Simulation summary

Calculations on orthorhombic Ni2Si with r²SCAN yield a calculated density of 7.56 g/cm3, a cohesive energy of 5.19 eV per atom and a DOS at E_F of 0.471 per eV per atom. As measured, it has a density of 7.4 g/cm³ (orthorhombic, 298 K). Calculations on CaSnAs [P4/nmm] with r²SCAN yield a phonon-limited electrical resistivity at 300 K in the lowest-resistivity direction of 23.60 μΩ-cm, an electrical resistivity anisotropy ratio (max/min) of 5.71, a phonon contribution to the resistivity at 77 K (Ziman formula, r2SCAN meta-GGA) of 6.62 μΩ-cm, a phonon-limited temperature coefficient of resistivity α (r2SCAN, 300 K) of 0.35 % per K, a Drude relaxation time at 300 K (r2SCAN) of 8.0 fs and a Drude plasma frequency calculated with r2SCAN of 4.33 eV.